At the DFT (r2SCAN) level, sodium tantalate [R3c] shows a d_h of 13.4 pC/N, a minimum principal piezoelectric strain coefficient for a field along the polar axis of -5.6 pC/N, a maximum shear piezoelectric coefficient of 46.2 pC/N and a maximum thickness-shear mode (TSM) coupling k² of 15.9 %.

At the DFT (r2SCAN) level, Rb2W4O13 [P2] shows a d_h of 8.5 pC/N, a minimum principal piezoelectric strain coefficient for a field along the polar axis of -18.2 pC/N, a maximum shear piezoelectric coefficient of 42.0 pC/N and a maximum thickness-shear mode (TSM) coupling k² of 18.5 %.

According to DFT (r2SCAN), NaSbF6 [P312] has a d_h of 0.0 pC/N, a maximum shear piezoelectric coefficient of 15.8 pC/N and a maximum thickness-shear mode (TSM) coupling k² of 4.3 %.

At the DFT (r2SCAN) level, lithium metagermanate [Cc] shows a d_h of 3.5 pC/N, a maximum shear piezoelectric coefficient of 22.0 pC/N and a maximum thickness-shear mode (TSM) coupling k² of 15.7 %.

At the DFT (r2SCAN) level, La3Ga5ZrO14 [P321] shows a d_h of 0.0 pC/N, a maximum shear piezoelectric coefficient of 5.2 pC/N and a maximum thickness-shear mode (TSM) coupling k² of 0.7 %.

According to DFT (r2SCAN), K3Ta3O6(BO3)2 [P-62m] has a d_h of 0.0 pC/N, a maximum shear piezoelectric coefficient of 3.5 pC/N and a maximum thickness-shear mode (TSM) coupling k² of 0.7 %.

At the DFT (r2SCAN) level, Sr2AlHO3 [I4mm] shows a d_h of 7.6 pC/N, a minimum principal piezoelectric strain coefficient for a field along the polar axis of -2.9 pC/N, a maximum shear piezoelectric coefficient of 12.0 pC/N and a maximum thickness-shear mode (TSM) coupling k² of 8.2 %.

According to DFT (r2SCAN), scandium oxyhydroxide [Pmn2_1] has a d_h of 5.0 pC/N, a minimum principal piezoelectric strain coefficient for a field along the polar axis of -0.9 pC/N, a maximum shear piezoelectric coefficient of 5.0 pC/N and a maximum thickness-shear mode (TSM) coupling k² of 2.6 %.

At the DFT (r2SCAN) level, BaCaF4 [Cmc2_1] shows a d_h of 6.3 pC/N, a minimum principal piezoelectric strain coefficient for a field along the polar axis of -9.5 pC/N, a maximum shear piezoelectric coefficient of 24.1 pC/N and a maximum thickness-shear mode (TSM) coupling k² of 5.9 %.